Simulation summary

[PBEsol] Ta3P5 (space group Cmcm, #63), +3% (010) biaxial strain, out-of-plane dimension fixed (remark: doubtful: this method may have relaxed the cell to another structure than the given one): lowest zone-center optical phonon frequency (negative if imaginary) = 39.19 cm^-1
[MACE-MPA-0 (machine-learned potential)] Mn3CoMoGe3 (space group P6322): lowest zone-center optical phonon frequency (negative if imaginary) = 58.85 cm^-1
[PET-OMat-S (machine-learned potential)] ordered ZnS0.25Se0.25Te0.5 (space group Cm, #8), uniaxial [010] strain of -3%: lowest zone-center optical phonon frequency (negative if imaginary) = 36.31 cm^-1
[MACE-MPA-0+D3(BJ) (machine-learned potential)] Cs2NaTaSe4 (space group I-42m): lowest zone-center optical phonon frequency (negative if imaginary) = 30.99 cm^-1
[GFN1-xTB (tight binding)] GaAl4BAs6 (space group Cm, #8): lowest zone-center optical phonon frequency (negative if imaginary) = 28.56 cm^-1
[SevenNet-l3i5+D3(BJ) (machine-learned potential)] Ga4P3As (space group P3m1): lowest zone-center optical phonon frequency (negative if imaginary) = 52.88 cm^-1
[PBEsol] Hf2GaC (space group R-3m), -1.5% uniaxial strain along [11-20]: lowest zone-center optical phonon frequency (negative if imaginary) = 116.5 cm^-1
[HSE06] FrK3Br4 (space group Cmmm, #65), lattice parameters set to FrK3Cl4 values: lowest zone-center optical phonon frequency (negative if imaginary) = 26.33 cm^-1
[HSE06] γ-CuTi-type TiAg, uniaxial [110] strain of +1.6%: lowest zone-center optical phonon frequency (negative if imaginary) = 85.71 cm^-1
[PET-MAD-S 1.6 (machine-learned potential)] SnGe8Si3 (space group Pmm2, #25): lowest zone-center optical phonon frequency (negative if imaginary) = 48.73 cm^-1
[HSE06] Sc3Cu2Zn (space group P4/mmm), -1% uniaxial strain along [110]: lowest zone-center optical phonon frequency (negative if imaginary) = 103.1 cm^-1
[PET-OMat-S (machine-learned potential)] Sc2Ni2Sn (space group Immm, #71): lowest zone-center optical phonon frequency (negative if imaginary) = 80.96 cm^-1